First-principles data

compound	space group	theory	remark	result
PbAlGeH	P3m1	PET-OMAD-S (machine-learned potential)	-	unit cell volume 74.72 Å³; number of formula units Z 1; volume per atom 18.68 Å³
LaCo intermetallic	P21/m	vdW-DF-C09	-	unit cell volume 83.44 Å³; number of atoms in the cell 4
YNiIn2	Cmcm	r2SCAN	-	unit cell volume (16 atoms) 329.6 Å³
Pb3Ge3Si4	Cm	PET-MAD-S 1.6 (machine-learned potential)	-	unit cell volume 541.0 Å³; number of atoms in the cell 20
In2PBr	Ima2	PET-MAD-S 1.6 (machine-learned potential)	-	unit cell volume 453.6 Å³; number of formula units Z 4; volume per atom 28.35 Å³
copper scandium selenide (CuScSe2)	P3m1	HSE06	-	unit cell volume 84.93 Å³; number of formula units Z 1
V2Al5	P4/mbm	PET-MAD-S 1.6 (machine-learned potential)	-	unit cell volume 215.1 Å³; number of formula units Z 2
barium zirconium nitride (BaZrN2)	P4/nmm	PBEsol	doubtful: two programs disagree under PBEsol	unit cell volume (Z = 2) 142.9 Å³